Simulation summary

formula; space group; functional; result
tetragonal Na2MgI4; No. 82; r2SCAN meta-GGA; "cell volume V 612.6 Å³; number of formula units Z 2; volume per atom 43.76 Å³"
tetragonal AgGaSe2; No. 115; r2SCAN meta-GGA; "cell volume V (Z = 1) 99.25 Å³; volume per atom 24.81 Å³"
orthorhombic Zr3TiS8; No. 65; DFT (PBEsol); unit cell volume (24 atoms) 522.1 Å³
rock-salt YS; Fm-3m; DFT-LDA; unit cell volume (8 atoms) 158.9 Å³